First-principles data

Compound, Space group, System, Functional, Result
triclinic CmBr2Cl6, P-1, -, r2SCAN+rVV10, nearest neighbours (Br–Cl) 2.23 Å; nearest neighbours (Cm–Cl) 2.56 Å; nearest neighbours (Cl–Cl) 2.65 Å
Hf3AuGa3, C2/m, -, r2SCAN meta-GGA, formation energy -0.56 eV/atom
hexagonal Ag3CuTi2, P-6m2, "biaxial ε∥ = +0.75%, (11-20) plane", HSE03, volume 16.4 Å³/atom
TaHSe2, R3m, -, r2SCAN+rVV10 shifted to the HSE06 gap, calculated onset above band gap 0.41 eV; onset of direct absorption at 10 per μm 3.09 eV; direct absorption at 589 nm 0.00 per μm; efficiency of an ideal solar cell 0.5 μm thick by direct absorption 7.1 %
monoclinic Hg3SeO10Te2, P2_1, -, r2SCAN+rVV10, formation energy -0.81 eV/atom
wurtzite-stannite Cu2CdSiSe4(110) grown on orthorhombic InGaN2(110) [wurtzite (10-10)], -, -, r2SCAN+rVV10, work of separation 0.59 J/m²; shortest distance across 1.87 Å; interface dipole -0.24 eV
monoclinic CdPb3Te4, C2/m, -, GFN1-xTB (tight binding), bulk modulus 73 GPa
In3GaN2As2, Cm, -, r2SCAN meta-GGA, formation energy -0.16 eV/atom
tetragonal Fe2SrSi2, I4/mmm, -, r2SCAN+DMFT at 600 K with a fixed double counting, "magnetic ions' share of the states at the poorer edge of the gap by DMFT, taken as 0 if there is no gap or a wide band sets it 0.00 %; mean lasting moment of the Fe atoms by DMFT 0.86 μB"
Zr2RhAl3, R-3m, -, r2SCAN meta-GGA, colour CIELAB (L*) 79; colour CIELAB (a*) 2; colour CIELAB (b*) 7; colour CIELAB (C*) 7
LiErP4O12, C2/c, -, r2SCAN meta-GGA, volume 12.1 Å³/atom
tetragonal In4AuRh5, P4/mmm, -, r2SCAN meta-GGA, plasma frequency 3.84 eV; rms Fermi velocity 5.07 ×10⁵ m/s; resistivity times mean free path 19.8 ×10⁻¹⁶ Ω m²; lowest plasma frequency 3.28 eV; highest plasma frequency 4.09 eV; resistivity times mean free path along best axis 17.1 ×10⁻¹⁶ Ω m²
delta-aluminum hydroxide, -, -, r2SCAN meta-GGA, elastic constant (C44) 80.0 GPa; elastic constant (C55) 83.6 GPa; elastic constant (C66) 110 GPa
orthorhombic thallium calcium chloride, Cmcm, -, r2SCAN+rVV10 shifted to the HSE06 gap, refractive index at long wavelengths 1.87; electronic permittivity 3.51; refractive index at 589 nm 1.91; birefringence at long wavelengths 0.008; birefringence at 589 nm 0.010; Abbe number 30
monoclinic VNbS5, P2_1/m, -, r2SCAN+rVV10, log moment slope with log volume 0.19; hydrostatic bulk modulus 34.4 GPa
monoclinic BaPt2GeBi, P2_1/m, -, r2SCAN meta-GGA, "electrons per atom (filled shells, Ba 5p) 6.0; band centre from the Fermi level (filled shells, Ba 5p) -13.47 eV; electrons per atom (filled shells, Pt 5d) 9.1; band centre from the Fermi level (filled shells, Pt 5d) -3.21 eV; electrons per atom (filled shells, Ge 4s) 1.6; band centre from the Fermi level (filled shells, Ge 4s) -9.03 eV"